First-principles data

AlTiN2 (space group P4/mmm); DFT (r2SCAN); phonon energy below which half of the resistivity at 77 K lies 21 meV